Computed values

compound & symmetry & functional & remark & result \\
\hline
Ga$_4$PAs$_2$Sb & #8 & DFT-PBEsol & - & volume of the unit cell 374.5 Å³; number of formula units Z 2 \\
GaNbC$_2$ & #186 & DFT-PBEsol & - & volume of the unit cell 108.0 Å³; number of atoms in the cell 8 \\
Sc$_{2}$BiLaO$_{6}$ & P4/mmm & DFT-PBE & - & volume of the unit cell 135.5 Å³; number of formula units Z 1 \\
inverse Heusler Mn2CoSi & F-43m & DFT-PBEsol & - & volume of the unit cell (Z = 4) 172.5 Å³ \\
HfZrO$_4$ & #11 & DFT (LDA) & - & volume of the unit cell (12 atoms) 134.0 Å³; volume per atom 11.16 Å³ \\
(NH$_4$)$_4$(HTeOF$_3$)(HTeSO$_5$F$_3$)(SO$_4$) & #1 & r2SCAN+rVV10 & - & volume of the unit cell (42 atoms) 408.2 Å³ \\
Ni$_2$CuAgIn$_2$ & #38 & DFT-PBEsol & - & volume of the unit cell 203.7 Å³; number of atoms in the cell 12 \\
In$_3$Ga$_3$SbAs$_5$ & #25 & r2SCAN+SOC & - & volume of the unit cell (12 atoms) 318.5 Å³ \\
MgZn2O3 & Imm2 & DFT-PBEsol & - & volume of the unit cell (12 atoms) 142.1 Å³; volume per atom 11.85 Å³ \\
Na$_3$AsSe$_4$ & #114 & revPBE & - & volume of the unit cell 439.8 Å³; number of atoms in the cell 16; volume per atom 27.49 Å³ \\
Pd2HfIn & Fm-3m & DFT-PBEsol & - & volume of the unit cell 274.7 Å³; number of atoms in the cell 16 \\
MgAu$_4$Sn & #216 & DFT-PBE & - & volume of the unit cell (24 atoms) 495.0 Å³; volume per atom 20.62 Å³ \\
BaMg$_2$In$_6$O$_{12}$ & #174 & hybrid DFT (HSE06) & - & volume of the unit cell 261.4 Å³; number of formula units Z 1 \\
LiBa$_4$CuO$_4$(CO$_3$)$_2$ & #121 & DFT (r2SCAN) & - & volume of the unit cell 506.5 Å³; number of atoms in the cell 36 \\
MnNiTiO$_4$ & #74 & SevenNet-0 (machine-learned potential) & not the ground state & volume of the unit cell (Z = 4) 316.0 Å³ \\
Pb$_2$AlTaO$_6$ & #123 & rev-vdW-DF2 & - & volume of the unit cell 123.6 Å³; number of formula units Z 1 \\
ZrTe2 & P-3m1 & r2SCAN+rVV10 & - & volume of the unit cell 93.04 Å³; number of formula units Z 1 \\
YAsTeSe & #160 & DFT-PBEsol & - & volume of the unit cell (hexagonal axes) 317.0 Å³; number of atoms in the cell 12 \\
FeOCl & #59 & DFT-PBEsol & - & volume of the unit cell 98.70 Å³; number of atoms in the cell 6; volume per atom 16.45 Å³ \\
Nb4C2SeSTe2 & Cm & r2SCAN+D3(BJ) & - & volume of the unit cell (20 atoms) 359.4 Å³; volume per atom 17.97 Å³ \\
ZrTi$_2$NiPd$_3$As$_4$ & #6 & DFT (r2SCAN) & - & volume of the unit cell (11 atoms) 182.4 Å³; volume per atom 16.58 Å³ \\
Fe$_2$InO$_4$ & #12 & DFT (r2SCAN) & - & volume of the unit cell 330.1 Å³; number of atoms in the cell 28 \\
cubic Hf$_3$N$_4$ & #220 & r2SCANh & - & volume of the unit cell 300.7 Å³; number of formula units Z 4 \\
In4TeSSe2 & Cm & PET-OMat-S+D3(BJ) (machine-learned potential) & - & volume of the unit cell 481.5 Å³; number of formula units Z 2 \\
PbNi$_3$Mn$_4$O$_{12}$ & #204 & DFT (r2SCAN) & - & volume of the unit cell 382.4 Å³; number of formula units Z 2 \\
β-tetrathiafulvalene (C$_6$H$_4$S$_4$) & - & PET-OMat-S+D3(BJ) (machine-learned potential) & - & volume of the unit cell 788.3 Å³; number of atoms in the cell 56 \\
cubic AlF$_3$ & - & PET-MAD-S 1.6 (machine-learned potential) & - & volume of the unit cell 46.61 Å³; number of atoms in the cell 4 \\
GeO$_2$ & #141 & optPBE-vdW & - & volume of the unit cell 130.3 Å³; number of atoms in the cell 12 \\
W$_5$N$_6$ & #193 & r2SCAN+rVV10 & - & volume of the unit cell 229.9 Å³; number of formula units Z 2 \\
Cs2TlNiF6 & R-3m & r2SCAN+U & - & volume of the unit cell (hexagonal axes, Z = 6) 1073 Å³ \\
SO$_3$ & #14 & r2SCAN+D3(BJ) & - & volume of the unit cell (16 atoms) 207.7 Å³; volume per atom 12.98 Å³ \\
Co$_3$Cu$_2$AgIn$_2$ & #160 & PET-OMat-S (machine-learned potential) & - & volume of the unit cell (hexagonal axes, Z = 3) 342.9 Å³; volume per atom 14.29 Å³ \\